Calculated properties

[r²SCAN+rVV10] La3Bi2Se (Immm): mean Bader charge (La) = 1.55 e, mean Bader charge (Bi) = -1.61 e, mean Bader charge (Se) = -1.45 e
[r²SCAN+rVV10] Tl₃RhO₃ (P2₁/m): mean Bader charge (Tl) = 0.63 e, mean Bader charge (Rh) = 1.30 e, mean Bader charge (O) = -1.06 e
[DFT (r2SCAN)] ordered Cd₀.₅Zn₀.₅O (Cm): mean Bader charge (Cd) = 1.24 e, mean Bader charge (Zn) = 1.26 e, mean Bader charge (O) = -1.25 e
[DFT (r2SCAN)] BaVSeS₂ (Amm2): mean Bader charge (Ba) = 1.55 e, mean Bader charge (V) = 1.53 e, mean Bader charge (Se) = -0.97 e, mean Bader charge (S) = -1.06 e
[DFT (r2SCAN)] LaY₅In₃ (P6₃/mcm): mean Bader charge (La) = 0.63 e, mean Bader charge (Y) = 1.26 e, mean Bader charge (In) = -2.31 e
[r²SCAN+U] MgFe₄(PO₄)₄ (P1): mean Bader charge (Mg) = 1.77 e, mean Bader charge (Fe) = 1.74 e, mean Bader charge (P) = 3.89 e, mean Bader charge (O) = -1.52 e
[DFT (r2SCAN)] Ba₅Ru₂O₉Br₂ (P6₃/mmc): mean Bader charge (Ba) = 1.60 e, mean Bader charge (Ru) = 2.04 e, mean Bader charge (O) = -1.16 e, mean Bader charge (Br) = -0.82 e
[r²SCAN+rVV10] Y₂ZnTe₄ (Pnma): mean Bader charge (Y) = 1.88 e, mean Bader charge (Zn) = 0.60 e, mean Bader charge (Te) = -1.09 e
[DFT (r2SCAN)] LaIrAl₄ (Cmcm): mean Bader charge (La) = 1.30 e, mean Bader charge (Ir) = -4.49 e, mean Bader charge (Al) = 0.80 e
[DFT (r2SCAN)] La3Pd2Cu9 (Immm): mean Bader charge (La) = 1.47 e, mean Bader charge (Pd) = -0.69 e, mean Bader charge (Cu) = -0.34 e
[r²SCAN+rVV10] Ag₂SnSe₂S (Cmc2₁): mean Bader charge (Ag) = 0.36 e, mean Bader charge (Sn) = 1.38 e, mean Bader charge (Se) = -0.62 e, mean Bader charge (S) = -0.85 e
[DFT (r2SCAN)] KFeS₂ (C2/c): mean Bader charge (K) = 0.85 e, mean Bader charge (Fe) = 1.09 e, mean Bader charge (S) = -0.97 e